Simulation summary

Calculations on Nb$_{3}$O$_{7}$F (space group #8) with r²SCAN yield a bulk-to-shear modulus ratio of 1.99, a longitudinal elastic wave velocity (v$_{l}$) of 7.69 km s⁻¹, a shear sound velocity of 4.22 km s⁻¹, a mean sound speed of 4.70 km s⁻¹, a Debye temp. of 607 K and an amorphous limit of the lattice thermal conductivity of 1.7 W m-1 K-1.

With r²SCAN, we obtain for Zn2C3 (space group C2/m) a calculated band gap of 0.64 eV.

Calculations on Ba2FeWO6 (space group Immm) with r²SCAN+U shifted to the HSE06 gap yield an α at 589 nm (direct transitions only) of 0.0051 per μm and an ideal solar cell efficiency η (thickness L = 0.5 μm, direct absorption) of 10.4 %.

Calculations on ordered Mg$_{0.75}$Zn$_{0.25}$Pt (space group #139) with HSE12s yield a calculated band gap of 0.00 eV.

With r²SCAN+rVV10, we obtain for TlEuS$_{2}$ (space group #166) an ε$_{2}$^inter(0.5 eV) of 36, an ε$_{2}$^inter(0.75 eV) of 18, an ε$_{2}$^inter(1 eV) of 8.2, an ε$_{2}$^inter(1.25 eV) of 3.3, an ε$_{2}$^inter(1.5 eV) of 3.5 and an ε$_{2}$^inter(2 eV) of 1.3.

Calculations on Ta3Mn2Fe (space group P4/mmm) (on the lattice of V3Mn2Fe) with PBEsol yield a lowest Γ-point phonon frequency excluding acoustic modes (imaginary reported as negative) of 104.7 cm-1.

With HSE06, we obtain for NiAs-type PtSn (space group #194) (-0.75% (0001) biaxial strain) a lowest Γ-point phonon frequency excluding acoustic modes (imaginary reported as negative) of 82.14 cm-1.

With r²SCAN, we obtain for CaAl$_{2}$Si$_{2}$ (space group #164) a Ca c-axis RMS displacement at 298 K of 0.094 angstrom, an rms thermal displacement of Ca atoms normal to the c axis at 298 K of 0.095 angstrom, an Al c-axis RMS displacement at 298 K of 0.092 angstrom, an rms thermal displacement of Al atoms normal to the c axis at 298 K of 0.086 angstrom, a Si c-axis RMS displacement at 298 K of 0.086 angstrom and an rms thermal displacement of Si atoms normal to the c axis at 298 K of 0.082 angstrom.